DFT results

Within LAK, half-Heusler ScPtSb is found to have a unit-cell volume of 264.5 Å³ and a number of formula units Z of 4. Within r²SCAN+rVV10, NaCl₃ (#62) is found to have a unit cell volume (16 atoms) of 415.0 Å³ and a volume per atom of 25.94 Å³. Within DFT-PBE, In₃Ga₂P₅ (#119) is found to have a volume of the unit cell of 482.4 Å³ and a number of formula units Z of 2. HfTaCu (#123) was studied in PET-OMat-S (machine-learned potential), where its volume of the unit cell equals 105.1 Å³, its number of formula units Z equals 2 and its volume per atom equals 17.51 Å³. CaS₃ (#113) was studied in CAM-B3LYP, where its unit cell volume (Z = 2) equals 170.6 Å³. Sr₆AuP₂N (#14) was studied in r²SCAN+rVV10, where its cell volume equals 585.6 Å³, its number of atoms in the cell equals 20 and its volume per atom equals 29.28 Å³. Pb₂NbSnO₆ (#87) was studied in DFT-PBEsol (remark: doubtful: two programs disagree under PBEsol), where its cell volume V equals 274.5 Å³ and its number of atoms in the cell equals 20. monoclinic Ga₂O₃ was studied in revPBE+D3, where its unit-cell volume (Z = 4) equals 218.4 Å³. Within DFT-r2SCAN, Sr₂TiSiO₆ (#225) is found to have a unit cell volume of 430.8 Å³ and a number of formula units Z of 4. CuAlSSe (I212121) was studied in WC, where its volume of the conventional unit cell (16 atoms) equals 321.7 Å³ and its volume per atom equals 20.11 Å³. Zr₃Ru₃SiP₂ (#189) was studied in DFT-r2SCAN, where its conventional cell volume equals 138.7 Å³ and its number of atoms in the cell equals 9. Li₂NaBi (#225) was studied in DFT-PBEsol, where its conventional cell volume (16 atoms) equals 335.5 Å³ and its volume per atom equals 20.97 Å³.